First-principles data

Formula & Space group & Case & Functional & Remark & Highest zone-center phonon frequency [cm⁻¹] \\
\hline
In2Ga2S5Se & C2, no. 5 & - & PET-OMat-S (machine-learned potential) & without LO-TO splitting & 323 \\
Nb4InC2Se & P-6m2, no. 187 & - & SevenNet-l3i5 (machine-learned potential) & without LO-TO splitting & 537 \\
Mn2CSb & P6_3/mmc, no. 194 & - & PET-OMat-S (machine-learned potential) & without LO-TO splitting & 548 \\
AgCuAl2S4 & I-42m & - & DFT (r2SCAN) & without LO-TO splitting & 454 \\
AgTlGeF6 & P312, no. 149 & -4.5% biaxial strain in the (0001) plane, other dimensions held & DFT (r2SCAN) & without LO-TO splitting & 619 \\
InAl4P3As2 & Imm2, no. 44 & - & hybrid DFT (HSE06) & without LO-TO splitting & 447 \\
LuTi2Ga4 & I4/mmm, no. 139 & +1.2% uniaxial strain along [001] & PET-OMAD-S (machine-learned potential) & without LO-TO splitting & 287 \\
BaZrSi2O7 & C2, no. 5 & on the lattice of SrZrSi2O7 & DFT (PBEsol) & without LO-TO splitting & 989 \\
Sr3Sb2O & Cmcm, no. 63 & - & r2SCAN+rVV10 & without LO-TO splitting & 409 \\
Mg2HgZnTe4 & P3m1, no. 156 & - & PET-MAD-S 1.6 (machine-learned potential) & without LO-TO splitting & 284 \\
BiTeF & P6_3mc, no. 186 & - & DFT (PBEsol) & without LO-TO splitting & 212 \\
NbAuAl2 & P4/mmm, no. 123 & +2% biaxial strain in the (100) plane & DFT (PBEsol) & without LO-TO splitting & 326 \\
MgNiO3 & Pnma & - & r2SCAN+U & has imaginary modes; without LO-TO splitting & 676 \\
rubidium germanium iodide (RbGeI3) & P2_12_12_1, no. 19 & - & r2SCAN+rVV10 & without LO-TO splitting & 170 \\
LiBaSH & P4/nmm, no. 129 & - & MACE-MPA-0 (machine-learned potential) & without LO-TO splitting & 717 \\
Fe3As & Pm-3n, no. 223 & - & MACE-MPA-0 (machine-learned potential) & without LO-TO splitting & 298 \\